First-principles data

Calculations on the (110) surface of Sc-Ti-Co compound ScTiCo2 (Fm-3m, cubic) with DFT-r2SCAN yield an E_surf of 2.06 J/m².
Calculations on the (100) surface of ordered Zr0.5Ti0.5Si (Pmn2_1, orthorhombic) (t_film = 7.5 Å) with MACE-MPA-0 (machine-learned potential) yield an E_surf of 1.87 J/m².
With MACE-MPA-0 (machine-learned potential), we obtain for the (11-20) surface of ordered PbSe0.2Te0.8 (R-3m, rhombohedral) (t_film = 4.5 Å) an E_surf of 0.15 J/m².
With DFT-PBE, we obtain for the (111) surface of C15 Laves phase BaPd2 an E_surf of 0.72 J/m².
With DFT-PBE, we obtain for the (111) surface of Lu-Pt compound LuPt (Cmcm, orthorhombic) an E_surf of 1.06 J/m².
With r2SCAN+rVV10, we obtain for the (100) surface of KI (potassium iodide) (Fm-3m, cubic) an E_surf of 0.16 J/m². Experiment gives KI (Fm-3m) a surface energy of 0.139 J/m² ((001) face, extrapolated to 0 K, cleavage or contact angle).
Calculations on the (112) surface of Y-Ir-Cd compound Y2Ir2Cd (Immm, orthorhombic) with DFT-r2SCAN yield an E_surf of 1.22 J/m².
Calculations on the (10-10) surface of ZnO (zinc oxide) (t_film = 11.4 Å) with DFT (LDA) (remark: doubtful: it includes the strain energy of another functional's geometry) yield an E_surf of 1.05 J/m².
Calculations on the (101) surface of La-Au compound LaAu (Pnma, orthorhombic) with DFT-PBE yield an E_surf of 0.84 J/m².
With r2SCAN+rVV10, we obtain for the (0001) surface of Rh3TlB2 (P-6m2) (another cut) an E_surf of 1.67 J/m².
Calculations on the (100) surface of Ba-Ac compound BaAc3 (Pm-3m, cubic) with DFT-PBE yield an E_surf of 0.52 J/m².
Calculations on the (11-20) surface of wurtzite BN (t_film = 12.7 Å) with PET-OMAD-S (machine-learned potential) yield an E_surf of 2.48 J/m².
With DFT (LDA), we obtain for the (110) surface of HgTe (mercury telluride) (F-43m, cubic) (t_film = 11.8 Å) (remark: doubtful: it includes the strain energy of another functional's geometry) an E_surf of 0.26 J/m².
With DFT-PBEsol, we obtain for the (11-20) surface of GaVC2 (gallium vanadium carbide) (P6_3mc, hexagonal) (t_film = 6.6 Å) an E_surf of 1.97 J/m².
Calculations on the (001) surface of ThNF (Pnma, orthorhombic) with DFT-r2SCAN yield an E_surf of 1.05 J/m².
Calculations on the (111) surface of fluorite-type PtSn2 with r2SCAN+rVV10 yield an E_surf of 0.76 J/m².